DFT results

We ran r²SCAN+rVV10 on monoclinic Li2MnCl4 (C2/m) and found that its ferromagnetic stabilization energy relative to the lowest competing magnetic order is -5 meV per magnetic atom. We ran r²SCAN on monoclinic MnRhIr2Si2 (P21/m) and found that its ferromagnetic stabilization energy relative to the lowest competing magnetic order is -40 meV per magnetic atom. We ran r²SCAN+rVV10 on monoclinic NaFe2VS4 (Cm) and found that its ferromagnetic stabilization energy relative to the lowest competing magnetic order is -61 meV per magnetic atom. We ran r²SCAN on beta-Eu2SiO4 and found that its ferromagnetic stabilization energy relative to the lowest competing magnetic order is 6 meV per magnetic atom. We ran r²SCAN on PuMnH8 (P-4n2) and found that its ferromagnetic stabilization energy relative to the lowest competing magnetic order is 3 meV per magnetic atom. When triclinic LuMgV2O6 (P1) is calculated with r²SCAN+U, the ferromagnetic stabilization energy relative to the lowest competing magnetic order is 5 meV per magnetic atom. When monoclinic MnCrVS3 (Cc) is calculated with r²SCAN, the ferromagnetic stabilization energy relative to the lowest competing magnetic order is -178 meV per magnetic atom. We ran r²SCAN+U on monoclinic CoMoO(PO4) (C2/c) and found that its ferromagnetic stabilization energy relative to the lowest competing magnetic order is -36 meV per magnetic atom. When monoclinic Fe7TiO12 (Cm) is calculated with r²SCAN+U, the ferromagnetic stabilization energy relative to the lowest competing magnetic order is -131 meV per magnetic atom. We ran r²SCAN+U+rVV10 on monoclinic NaMnF4 (C2/c) and found that its ferromagnetic stabilization energy relative to the lowest competing magnetic order is -4.3 meV per magnetic atom. We ran r²SCAN+rVV10 on rhombohedral MnS2 (R-3m) (remark: the magnetic order is undecided) and found that its ferromagnetic stabilization energy relative to the lowest competing magnetic order is 0.0 meV per magnetic atom. When orthorhombic Ca4NiPt4Ag (Pmmm) is calculated with r²SCAN, the ferromagnetic stabilization energy relative to the lowest competing magnetic order is 4 meV per magnetic atom. When monoclinic TiBO3 (C2/c) is calculated with GGA-PBE, the ferromagnetic stabilization energy relative to the lowest competing magnetic order is -24 meV per magnetic atom. When Mn2OCl2 (Fdd2) is calculated with r²SCAN, the ferromagnetic stabilization energy relative to the lowest competing magnetic order is -105 meV per magnetic atom. When trigonal LiCoPdF6 (P-31c) is calculated with r²SCAN, the ferromagnetic stabilization energy relative to the lowest competing magnetic order is -135 meV per magnetic atom. We ran r²SCAN on tetragonal ScMg3 (P4/nmm) (remark: the magnetic order is undecided) and found that its ferromagnetic stabilization energy relative to the lowest competing magnetic order is 1 meV per magnetic atom.